DFT results

formula  space group  case  theory  remark  result  measured
V₃Ta₃C  Fd3̄m  -  r2SCAN, Reuss's bound at 300 K  -  bulk modulus in the Reuss approximation at T = 300 K from the r2SCAN meta-GGA 229.0 GPa  -
Ga3AsS3  Cm  -  HSE06  -  theoretical smallest valence-to-conduction band separation at the same k-point 1.91 eV; theoretical band gap in the presence of spin-orbit coupling 1.75 eV  -
TaFeO₄  Cmmm  -  r2SCAN+U  -  largest sphere-integrated spin magnetic moment 4.03 μB  TaFeO4 (P42/mnm): ordered moment = 2.96 μB (for Fe, 77 K)
Sc3RuPt2  P-3m1  -  r2SCAN  -  reflectivity (450 nm) 36 %; reflectivity (550 nm) 37 %; reflectivity (633 nm) 52 %; reflectivity (650 nm) 55 %  -
AgBC₄PN₃  R3m  -  r2SCAN+D3(BJ)  -  theoretical band gap 4.1 eV  -
AlZnAgS₃  Cm  at the lattice parameters of AgZnGaS₃  PBEsol  -  wavenumber of the lowest-lying optical phonon at the Brillouin zone centre (negative if imaginary) 49.76 1/cm  -
InSn4Te5  Immm  -  r2SCAN+rVV10  -  In 5s partial density of states at the Fermi level per eV per In atom 0.53; In 5p partial density of states at the Fermi level per eV per In atom 0.11; Sn 5s partial density of states at the Fermi level per eV per Sn atom 0.046; Sn 5p partial density of states at the Fermi level per eV per Sn atom 0.13; Te 5s partial density of states at the Fermi level per eV per Te atom 0.018; Te 5p partial density of states at the Fermi level per eV per Te atom 0.20  -
Zr4CuP  P4/mcc  (101) surface, ending in 2 Zr over CuP  r2SCAN  -  directionally averaged tensile surface stress 1.9 N/m  -
NiDySi₂  Cmcm  -  r2SCAN  -  electric field gradient V_zz at Ni -0.50 ×10²¹ V/m²; asymmetry parameter of the electric field gradient at Ni 0.43; Ni quadrupolar coupling magnitude 1.95 MHz; highest zero-field quadrupole resonance frequency of the Ni nuclei 1.01 MHz  -
Y2AgSe  R-3m  -  r2SCAN+rVV10  -  colour parameter L* 64; redness (a*) -4; CIELAB b* -2; C* value in CIELAB color space 5  -
BeCdTe₂  Cm  CB electrons  r2SCAN + spin-orbit coupling  -  largest ratio of power factor to scattering time at 300 K 16 ×10¹⁰ W/(m K² s); largest ratio of power factor to scattering time at 600 K 50 ×10¹⁰ W/(m K² s); largest ratio of power factor to scattering time at 900 K 90 ×10¹⁰ W/(m K² s)  -
LaAgO2  R-3m  -  r2SCAN  -  mean Ag Bader volume 27.8 Å^3; mean La Bader volume 19.5 Å^3; mean O Bader volume 15.2 Å^3  -
BiGa₂Ca  P4/mmm  -  r2SCAN  -  shear modulus of elasticity 14.6 GPa; tensile modulus 39.3 GPa; negative ratio of transverse to axial strain 0.35; mass density 6.67 g/cm3; incompressibility K 42.4 GPa; universal anisotropy 1.3  -
Ga₂Co₂Yb  I4/mmm  -3% isotropic strain within the (001) plane  r2SCAN+rVV10  -  theoretical band gap 0.0 eV  -
Li (110) [Im3̄m] on BaSiN₂ (010) [Cmce]  -  -  r2SCAN+rVV10 with HSE06 band edges  this method failed a lab check: a barrier's change between two metals on one substrate  electron injection barrier 1.85 eV; hole injection barrier 2.29 eV  -
Hf2PNS  R-3m  -  r2SCAN+rVV10  -  mass density 8.31 g/cm3; decomposition energy ΔE_d (compound minus competing phases) 220 meV atom⁻¹; cohesive energy 6.50 eV atom⁻¹; DOS(E_F) 0.18 per eV per atom  -